monoclinic HfO$_2$, substitutional carbon on the oxygen site adjacent to substitutional titanium on the hafnium site / HSE06 / total magnetic moment in charge state +4: 0 μ_B / total magnetic moment in charge state +2: 0 μ_B / total magnetic moment in charge state -2: 0 μ_B
diamond cubic Si, substitutional germanium impurity adjacent to a substitutional tin impurity / HSE06 / total magnetic moment in charge state 0: 0 μ_B
theta-Al$_2$O$_3$, substitutional magnesium on the aluminum site adjacent to an aluminum-site vacancy / HSE06 (remark: Mg_Al–v_Al can rearrange into a lower defect; another spin is within 0.1 eV) / total magnetic moment in charge state -1: 3 μ_B